DFT results

Cs2WSe4 [Pnma] by r²SCAN + SOC → valence-band spin splitting 0.00 meV, linear spin-splitting coefficient for holes 0.00 eV Å, CB spin splitting 0.00 meV, linear spin-splitting coefficient of the conduction band 0.00 eV Å
Fe1 Ir8 [I4/mmm, No. 139] by r2SCAN meta-GGA → unscreened plasma energy of the conduction electrons 5.46 eV, minimum Drude plasma frequency over polarization directions 5.41 eV, localized surface plasmon resonance quality factor −ε<sub>1</sub>/ε<sub>2</sub> at 633 nm 0.55, solar absorptance α<sub>s</sub> (opaque) 22 %, daylight transmittance of a 10 nm film 9 %, spectral width of the indefinite-permittivity range 0.00 eV
orthorhombic MgSiO<sub>3</sub> perovskite by r2SCAN meta-GGA → computed bandgap energy 6.9 eV [experimental value: MgSiO3 (enstatite, Pbca): band gap 8.8 eV (300 K, normal-incidence specular reflectance)]
CrV2Te4 [Cm] by r²SCAN+DMFT at 600 K with a fixed double counting → percentage of magnetic-ion-derived states at the poorer edge of the DMFT gap E<sub>g</sub>, reported as 0 if E<sub>g</sub> is zero or set by a wide band 0.00 %
Ge2 Mn1 O6 Zn1 [C2/c, No. 15] by r²SCAN+U → average Bader charge of Zn 1.35 e, average Bader charge of Mn 1.58 e, average Bader charge of Ge 2.49 e, average Bader charge of O -1.32 e
Al2 As3 K3 [P2<sub>1</sub>/m, No. 11] by r²SCAN+rVV10 → bulk modulus K 23 GPa
Ag1 Ba1 La1 S1 Te2 [Cmcm, No. 63] by r²SCAN+rVV10 → S a-axis RMS displacement at 298 K 0.097 Å, u<sub>rms</sub>(S) along b at 298 K 0.108 Å, rms thermal displacement of S atoms parallel to c at 298 K 0.092 Å
Cl8 Fe2 Rh1 [Cm, No. 8] by r²SCAN+U+rVV10 → electron DOS mass m<sub>de</sub> 16 m₀, N<sub>c</sub> at 300 K 1.5e+21 cm^-3, energy difference from the first conduction band to the next with the same spin 0.02 eV, hole effective mass m<sub>h</sub>* 12 m₀, m<sub>dh</sub>* 8.5 m₀, effective DOS N<sub>v</sub> (T = 300 K) 6.2e+20 cm^-3
Al4 C4 Si1 [P6<sub>3</sub>mc, No. 186], +3% uniaxial strain along [1-100], other dimensions held by PET-OMat-S+D3(BJ) (machine-learned potential) → strain energy per atom 10.59 meV/atom, σ (uniaxial, tension positive) 9.896 GPa
D1a MoNi<sub>4</sub>(100) slab, 8.5 Å film by HSE06 hybrid DFT → work function φ 4.8 eV
pyrite-type SnO<sub>2</sub> [Pa-3, No. 205], vanadium incorporated on the Sn sublattice by HSE06 hybrid DFT (remark: further charges may be stable) → ε(+/0) − E<sub>v</sub> 1.15 eV, E<sub>c</sub> − ε(+/0) 1.42 eV
AuBO3 [C2], no spin by r2SCAN meta-GGA → enthalpy of formation -1.2 eV atom⁻¹
Ni3 Ru1 Si5 V3 [R3m, No. 160], Ta<sub>V</sub> center (site 2 of 3), 1 in 9 by DFT (PBEsol) → substitutional energy -0.1 eV
Au1 Pd1 [I4<sub>1</sub>/amd, No. 141] by DFT (PBEsol) (remark: doubtful: the average over energy may be far from the value at the Fermi level itself, and can even change the other way) → DOS within ~0.2 eV of E<sub>F</sub> 0.782 states/eV per atom
Tc4 U1 Zr3(112) slab [Pmmm, No. 47] by r2SCAN meta-GGA → work function φ 4.0 eV
In1 O1 Sr3 [Pm-3m, No. 221], +1% biaxial strain in the (001) plane by DFT (PBEsol) → softest optical mode frequency at q = 0 (negative if unstable) 81.31 1/cm, e-ph resistivity at 300 K (I ∥ ab) 91.50 μΩ cm, e-ph resistivity at 300 K (I ∥ c) 86.44 μΩ cm, EPC constant λ 0.512, mean free path l<sub>e</sub> of conduction electrons at 300 K 3.377 nm